Computed values

[r2SCAN meta-GGA] quadruple perovskite LaCu3Fe4O12: conventional cell volume (40 atoms) = 396.0 Å³, volume per atom = 9.900 Å³
[optB88-vdW] PtRh (space group R-3m): conventional cell volume (hexagonal axes, Z = 3) = 89.66 Å³
[r2SCAN meta-GGA] Cu3Y2AlO6 (space group C2/m): conventional cell volume (24 atoms) = 320.4 Å³, volume per atom = 13.35 Å³
[r2SCAN meta-GGA] HgMg3STe3 (space group P3m1): conventional cell volume = 250.0 Å³, number of atoms in the cell = 8
[r2SCAN meta-GGA] Ca2Pt6Si (space group C2/m): conventional cell volume = 317.0 Å³, number of formula units Z = 2
[PET-OMat-S+D3(BJ) (machine-learned potential)] In2Al2P3N (space group Pmm2): conventional cell volume = 158.2 Å³, number of formula units Z = 1
[DFT (PBEsol)] Ga3AlN2As2 (space group Cm): conventional cell volume = 261.3 Å³, number of atoms in the cell = 16
[PET-OMat-S (machine-learned potential)] HfV3O8 (space group Pm): conventional cell volume (Z = 1) = 210.8 Å³, volume per atom = 17.57 Å³
[DFT (PBEsol)] NaAgFBr (space group R3m): conventional cell volume (hexagonal axes) = 226.9 Å³, number of formula units Z = 3
[DFT (PBEsol)] Ga2AlInN2As2 (space group Pm): conventional cell volume = 136.5 Å³, number of formula units Z = 1
[r2SCAN meta-GGA] Th3PaO8 (space group Pm-3m): conventional cell volume = 173.5 Å³, number of formula units Z = 1
[SOGGA] FrBiCl6 (space group R-3): conventional cell volume (hexagonal axes) = 749.8 Å³, number of atoms in the cell = 24
[DFT-LDA] Ca4N2ClI (space group R-3m): conventional cell volume (hexagonal axes) = 465.9 Å³, number of formula units Z = 3, volume per atom = 19.41 Å³
[optB86b-vdW] scheelite-type BaMoO4 (space group I41/a): conventional cell volume = 399.1 Å³, number of formula units Z = 4
[r2SCAN meta-GGA] NaCa14B5N15 (space group P4/m): conventional cell volume (70 atoms) = 1013 Å³
[rev-vdW-DF2] SnF4 (tin(IV) fluoride) (space group I4/mmm): conventional cell volume = 133.6 Å³, number of atoms in the cell = 10
[r2SCAN meta-GGA] Sr2CuN2 (space group I4/mmm): conventional cell volume (Z = 2) = 182.7 Å³
[r2SCAN meta-GGA] tetragonal KO2 (space group I4/mmm): conventional cell volume (Z = 2) = 102.1 Å³, volume per atom = 17.01 Å³
[r2SCAN meta-GGA] MgCdAg2Sc2Te6 (space group P1): conventional cell volume = 411.2 Å³, number of atoms in the cell = 12, volume per atom = 34.26 Å³
[SevenNet-0 (machine-learned potential)] Hf3TaN3 (space group R3m): conventional cell volume (hexagonal axes, 21 atoms) = 275.0 Å³, volume per atom = 13.10 Å³
[r2SCAN meta-GGA] ZnSc3GaAl2O10 (space group P21/c): conventional cell volume = 726.2 Å³, number of formula units Z = 4
[DFT-LDA] PbSi2N4 (space group I-42d): conventional cell volume (28 atoms) = 326.2 Å³
[HSE06 hybrid DFT] Mg3Ga3N5 (space group P2/m): conventional cell volume (Z = 2) = 259.6 Å³
[r²SCAN+rVV10] Na2Pb2TeSe2 (space group R-3m): conventional cell volume (hexagonal axes) = 608.6 Å³, number of atoms in the cell = 21